Computed values

With r2SCAN+rVV10, we obtain for Rb4NpPu3Te8 (space group R-3m) a magnetic moment of 19.00 μB/formula unit. Calculations on BaBi (space group P6₃/mmc, hexagonal) with DFT (PBE) yield a total magnetic moment of 0.00 μB/formula unit. Calculations on Ba₂Sc₈Mg₃Ir₅ (space group I4/mmm, tetragonal) with r2SCAN meta-GGA yield a net magnetic moment of 0.00 μB per formula unit. With r2SCAN+rVV10, we obtain for Si₂Sb₃ (space group P3̄m1, trigonal) a net moment of 0.00 μB/formula unit. Calculations on Sm₁₆AsS₁₅ (space group P4/mmm, tetragonal) with r2SCAN meta-GGA (remark: 4f moments left out) yield a total magnetic moment of 0.00 μB/formula unit. Calculations on Hf2ZrCrN4 (space group Pmmm) with DFT (PBEsol) (remark: another spin order may be lower) yield a total magnetic moment of 2.41 μB per formula unit. Calculations on NaBa2RuO6 (space group Fm-3m) with HSE06 hybrid DFT (remark: another spin order may be lower) yield a magnetic moment of 1.0 μB/formula unit. Calculations on BaMgBiBr (space group P3̄m1, trigonal) with r2SCAN+rVV10 yield a net magnetic moment of 0.00 μB per formula unit. With r2SCAN meta-GGA, we obtain for Al₂GeO₅ (space group Pnnm, orthorhombic) a magnetic moment of 0.00 μB per formula unit. With r2SCAN+rVV10, we obtain for SrMg₂Sn₂ (space group P4/nmm, tetragonal) a magnetic moment per formula unit of 0.00 μB. Calculations on BaIrAl (space group P4/nmm) with r2SCAN+rVV10 yield a magnetic moment of 0.00 μB per formula unit. Calculations on NaSc3O3N (space group Pm-3m) with r2SCAN meta-GGA yield a magnetic moment of 0.00 μB/formula unit.